Compound  Symmetry  Functional  Result
HfCu$_{4}$Ga intermetallic  No. 216  HISS+SOC  density of electronic states g(E) within roughly 0.2 eV on either side of the Fermi level 0.413 states/eV per atom; elastic modulus C$_{11}$ 120.0 GPa; elastic modulus C$_{12}$ 145.0 GPa; elastic modulus C$_{44}$ 68.18 GPa
Ca$_{8}$Ir$_{2}$Sn intermetallic  No. 5  DFT-r2SCAN  bulk modulus B$_{0}$ 32 GPa